Calculated properties

crystal & space group & functional & remark & result \\
\hline
KMgP & P4/nmm & r²SCAN & - & conventional cell volume 149.6 Å³; number of formula units Z 2 \\
Mn2AuZn & P4/mmm & SevenNet-l3i5 (machine-learned potential) & doubtful: it relaxed to a cell whose proportions differ from the given one's by over 8% & conventional cell volume (Z = 1) 62.95 Å³ \\
HfNbSi2 & Pmmm & PET-OMat-S (machine-learned potential) & - & conventional cell volume 67.13 Å³; number of atoms in the cell 4 \\
ordered Mg$_{0.25}$Cd$_{0.75}$S & P$\bar{4}$3m, No. 215 & MACE-MPA-0 (machine-learned potential) & - & conventional cell volume 203.9 Å³; number of atoms in the cell 8 \\